rocksalt lanthanum mononitride [Fm3̄m, cubic]; r2SCAN+SOC (remark: The undoped crystal's own electrons and holes change the coefficient by 10 μV/K or more up to 10¹⁹ per cm³ at 300 K, up to 10²⁰ at 600 K and up to 10²⁰ at 900 K, and the second set's often at heavier doping and lower temperature too. Those values, of which some even have their sign reversed, hang on the gap, and on giving electrons and holes the same relaxation time. r2SCAN usually makes a gap too narrow. HSE06 gives these bands a gap of 0.65 eV); undoped Seebeck coefficient with scattering by density of states (300 K): -231 μV/K; undoped Seebeck coefficient with scattering by density of states (600 K): -158 μV/K; undoped Seebeck coefficient with scattering by density of states (900 K): -134 μV/K
Cd₈SeTe₇ [F4̄3m, cubic]; r2SCAN+SOC (remark: The undoped crystal's own electrons and holes change the coefficient by 10 μV/K or more up to 10¹⁸ per cm³ at 900 K, and the second set's often at heavier doping and lower temperature too. Those values hang on the gap, and on giving electrons and holes the same relaxation time. r2SCAN usually makes a gap too narrow. HSE06 gives these bands a gap of 1.12 eV); undoped Seebeck coefficient with scattering by density of states (600 K): -641 μV/K; undoped Seebeck coefficient with scattering by density of states (900 K): -425 μV/K
As₂S₂Se [P2₁/c, monoclinic]; r2SCAN+SOC (remark: The undoped crystal's own electrons and holes change the coefficient by 10 μV/K or more up to 10¹⁸ per cm³ at 900 K, and the second set's often at heavier doping and lower temperature too. Those values hang on the gap, and on giving electrons and holes the same relaxation time. r2SCAN usually makes a gap too narrow. HSE06 gives these bands a gap of 1.80 eV); undoped Seebeck coefficient with scattering by density of states (600 K): -819 μV/K; undoped Seebeck coefficient with scattering by density of states (900 K): -624 μV/K
Al₄C₆Zr₃ [R3̄m, rhombohedral]; r2SCAN+SOC (remark: The undoped crystal's own electrons and holes change the coefficient by 10 μV/K or more up to 10²¹ per cm³ at 300 K, up to 10²¹ at 600 K and up to 10²¹ at 900 K, and the second set's often at heavier doping and lower temperature too. Those values hang on the overlap, and on giving electrons and holes the same relaxation time. r2SCAN can close a real gap. HSE06 gives these bands no gap); undoped Seebeck coefficient with scattering by density of states (300 K): -11 μV/K; undoped Seebeck coefficient with scattering by density of states (600 K): -23 μV/K; undoped Seebeck coefficient with scattering by density of states (900 K): -34 μV/K
Ba₂Ca₂SSb₂ [I4/mmm, tetragonal]; r2SCAN+SOC (remark: The undoped crystal's own electrons and holes change the coefficient by 10 μV/K or more up to 10¹⁸ per cm³ at 900 K, and the second set's often at heavier doping and lower temperature too. Those values hang on the gap, and on giving electrons and holes the same relaxation time. r2SCAN usually makes a gap too narrow. HSE06 gives these bands a gap of 0.88 eV); undoped Seebeck coefficient with scattering by density of states (600 K): -388 μV/K; undoped Seebeck coefficient with scattering by density of states (900 K): -301 μV/K
Cu₃Se₂Te₂V [Cmm2, orthorhombic]; r2SCAN+SOC (remark: The undoped crystal's own electrons and holes change the coefficient by 10 μV/K or more up to 10¹⁸ per cm³ at 600 K and up to 10¹⁹ at 900 K, and the second set's often at heavier doping and lower temperature too. Those values hang on the gap, and on giving electrons and holes the same relaxation time. r2SCAN usually makes a gap too narrow); undoped Seebeck coefficient with scattering by density of states (600 K): 534 μV/K; undoped Seebeck coefficient with scattering by density of states (900 K): 351 μV/K
alpha-NaFeO2-type HfN₂Sr [R3̄m, rhombohedral]; HSE06+SOC; undoped Seebeck coefficient with scattering by density of states (600 K): -154 μV/K; undoped Seebeck coefficient with scattering by density of states (900 K): -257 μV/K
Cd₃Mg₂S₄Te [I4̄m2, tetragonal]; HSE06+SOC; undoped Seebeck coefficient with scattering by density of states (900 K): -918 μV/K
rocksalt lead monotelluride [Fm3̄m, cubic]; r2SCAN+SOC (remark: The undoped crystal's own electrons and holes change the coefficient by 10 μV/K or more up to 10¹⁸ per cm³ at 300 K, up to 10¹⁹ at 600 K and up to 10²⁰ at 900 K, and the second set's often at heavier doping and lower temperature too. Those values hang on the gap, and on giving electrons and holes the same relaxation time. r2SCAN usually makes a gap too narrow. HSE06 gives these bands a gap of 0.19 eV); undoped Seebeck coefficient with scattering by density of states (300 K): -84 μV/K; undoped Seebeck coefficient with scattering by density of states (600 K): -87 μV/K; undoped Seebeck coefficient with scattering by density of states (900 K): -72 μV/K
As₄Ga₄SZn [R3m, rhombohedral]; HSE06+SOC; undoped Seebeck coefficient with scattering by density of states (900 K): -729 μV/K
AsGaGeSe [P3m1, trigonal]; HSE06+SOC; undoped Seebeck coefficient with scattering by density of states (600 K): 402 μV/K; undoped Seebeck coefficient with scattering by density of states (900 K): 337 μV/K
Au2HfTe3 [C2/m]; HSE06+SOC; undoped Seebeck coefficient with scattering by density of states (600 K): 211 μV/K; undoped Seebeck coefficient with scattering by density of states (900 K): 91 μV/K
cadmium monoxide [Fm3̄m, cubic]; r2SCAN+SOC (remark: The undoped crystal's own electrons and holes change the coefficient by 10 μV/K or more up to 10¹⁹ per cm³ at 300 K, up to 10²⁰ at 600 K and up to 10²¹ at 900 K, and the second set's often at heavier doping and lower temperature too. Those values, of which some even have their sign reversed, hang on the gap, and on giving electrons and holes the same relaxation time. r2SCAN usually makes a gap too narrow. HSE06 gives these bands a gap of 0.88 eV); undoped Seebeck coefficient with scattering by density of states (300 K): -117 μV/K; undoped Seebeck coefficient with scattering by density of states (600 K): -77 μV/K; undoped Seebeck coefficient with scattering by density of states (900 K): -64 μV/K
SSb [P3̄m1, trigonal]; r2SCAN+SOC (remark: The undoped crystal's own electrons and holes change the coefficient by 10 μV/K or more up to 10²⁰ per cm³ at 300 K, up to 10²⁰ at 600 K and up to 10²⁰ at 900 K, and the second set's often at heavier doping and lower temperature too. Those values, of which some even have their sign reversed, hang on the gap, and on giving electrons and holes the same relaxation time. r2SCAN usually makes a gap too narrow. HSE06 gives these bands a gap of 0.05 eV); undoped Seebeck coefficient with scattering by density of states (300 K): -114 μV/K; undoped Seebeck coefficient with scattering by density of states (600 K): -77 μV/K; undoped Seebeck coefficient with scattering by density of states (900 K): -55 μV/K
BiMgO₆Te [P3̄1c, trigonal]; r2SCAN+SOC (remark: The undoped crystal's own electrons and holes change the coefficient by 10 μV/K or more up to 10²¹ per cm³ at 300 K, up to 10²¹ at 600 K and up to 10²¹ at 900 K, and the second set's often at heavier doping and lower temperature too. Those values hang on the overlap, and on giving electrons and holes the same relaxation time. r2SCAN can close a real gap. HSE06 gives these bands no gap); undoped Seebeck coefficient with scattering by density of states (300 K): 2 μV/K; undoped Seebeck coefficient with scattering by density of states (600 K): 12 μV/K; undoped Seebeck coefficient with scattering by density of states (900 K): 25 μV/K
AsTeTi [Immm, orthorhombic]; HSE06+SOC; undoped Seebeck coefficient with scattering by density of states (300 K): -21 μV/K; undoped Seebeck coefficient with scattering by density of states (600 K): -34 μV/K; undoped Seebeck coefficient with scattering by density of states (900 K): -34 μV/K
GePtSr [P2₁3, cubic]; HSE06+SOC; undoped Seebeck coefficient with scattering by density of states (300 K): -1 μV/K; undoped Seebeck coefficient with scattering by density of states (600 K): 0 μV/K; undoped Seebeck coefficient with scattering by density of states (900 K): 1 μV/K
AuN₂Te [P1̄, triclinic]; r2SCAN+SOC (remark: The undoped crystal's own electrons and holes change the coefficient by 10 μV/K or more up to 10¹⁸ per cm³ at 600 K and up to 10¹⁹ at 900 K, and the second set's often at heavier doping and lower temperature too. Those values hang on the gap, and on giving electrons and holes the same relaxation time. r2SCAN usually makes a gap too narrow. HSE06 gives these bands a gap of 1.13 eV); undoped Seebeck coefficient with scattering by density of states (600 K): 331 μV/K; undoped Seebeck coefficient with scattering by density of states (900 K): 220 μV/K
CdZn4Se5 [R3m]; HSE06+SOC; undoped Seebeck coefficient with scattering by density of states (900 K): -1001 μV/K
AgSnTm [P6₃mc, hexagonal]; r2SCAN+SOC (remark: The undoped crystal's own electrons and holes change the coefficient by 10 μV/K or more up to 10²⁰ per cm³ at 300 K, up to 10²¹ at 600 K and up to 10²¹ at 900 K, and the second set's often at heavier doping and lower temperature too. Those values, of which some even have their sign reversed, hang on the overlap, and on giving electrons and holes the same relaxation time. r2SCAN can close a real gap. In the DFT code and without spin-orbit coupling, HSE06 gives these bands no gap); undoped Seebeck coefficient with scattering by density of states (300 K): 3 μV/K; undoped Seebeck coefficient with scattering by density of states (600 K): 5 μV/K; undoped Seebeck coefficient with scattering by density of states (900 K): 6 μV/K
niobium hemicarbide [P3̄m1, trigonal]; r2SCAN+SOC (remark: The undoped crystal's own electrons and holes change the coefficient by 10 μV/K or more up to 10²¹ per cm³ at 300 K, up to 10²¹ at 600 K and up to 10²¹ at 900 K, and the second set's often at heavier doping and lower temperature too. Those values, of which some even have their sign reversed, hang on the overlap, and on giving electrons and holes the same relaxation time. r2SCAN can close a real gap. HSE06 gives these bands no gap); undoped Seebeck coefficient with scattering by density of states (300 K): -17 μV/K; undoped Seebeck coefficient with scattering by density of states (600 K): -37 μV/K; undoped Seebeck coefficient with scattering by density of states (900 K): -46 μV/K
Ca2Sb2O2Se3 [C2/m]; HSE06+SOC; undoped Seebeck coefficient with scattering by density of states (300 K): 566 μV/K; undoped Seebeck coefficient with scattering by density of states (600 K): 313 μV/K; undoped Seebeck coefficient with scattering by density of states (900 K): 230 μV/K
HoIrSi₃ [I4mm, tetragonal]; r2SCAN+SOC (remark: The undoped crystal's own electrons and holes change the coefficient by 10 μV/K or more up to 10²¹ per cm³ at 300 K, up to 10²¹ at 600 K and up to 10²¹ at 900 K, and the second set's often at heavier doping and lower temperature too. Those values hang on the overlap, and on giving electrons and holes the same relaxation time. In the DFT code and without spin-orbit coupling, HSE06 gives these bands no gap); undoped Seebeck coefficient with scattering by density of states (300 K): 7 μV/K; undoped Seebeck coefficient with scattering by density of states (600 K): 10 μV/K; undoped Seebeck coefficient with scattering by density of states (900 K): 14 μV/K
SbSiTe₃ [R3̄, rhombohedral]; r2SCAN+SOC (remark: The undoped crystal's own electrons and holes change the coefficient by 10 μV/K or more up to 10¹⁸ per cm³ at 600 K and up to 10¹⁹ at 900 K, and the second set's often at heavier doping and lower temperature too. Those values hang on the gap, and on giving electrons and holes the same relaxation time. r2SCAN usually makes a gap too narrow. HSE06 gives these bands a gap of 0.66 eV); undoped Seebeck coefficient with scattering by density of states (300 K): -834 μV/K; undoped Seebeck coefficient with scattering by density of states (600 K): -414 μV/K; undoped Seebeck coefficient with scattering by density of states (900 K): -250 μV/K